HSE gives sodium cuprate(III) [No. 12] a total spin moment of 0.00 μB per formula unit. r²SCAN gives Sn2CoHf6 [No. 189] a total spin moment of 0.00 μB per formula unit. r²SCAN gives Cu3RbCl4 [No. 23] a total spin moment of 0.00 μB per formula unit. r2SCAN+D4 gives CdCl2·2H2O [No. 12] a total spin moment of 0.00 μB per formula unit. rev-vdW-DF2 gives Ni6Au3Zn2Cu [C2/m] (remark: another spin order may be lower) a total spin moment of 1.71 μB per formula unit. PBEsol+SOC predicts that Al4NiGd2Si2 [No. 139] (remark: another spin order may be lower) has a total spin moment of 13.91 μB per formula unit. LDA predicts that Sn3Rh2RuU3 [No. 174] (remark: another spin order may be lower) has a total spin moment of 5.37 μB per formula unit. r2SCAN+U+rVV10 gives WMnI5 [No. 12] a total spin moment of 0.00 μB per formula unit. r²SCAN gives Bi2NiNb4 [No. 140] a total spin moment of 0.00 μB per formula unit. r2SCAN+rVV10 gives Ta3In2S6 [No. 155] a total spin moment of 0.00 μB per formula unit. r²SCAN gives AlTi5Sb3 [No. 63] a total spin moment of 0.00 μB per formula unit. WC predicts that SmKSe2 [No. 166] (remark: other calculations of this phase find no net moment) has a total spin moment of 5.0 μB per formula unit.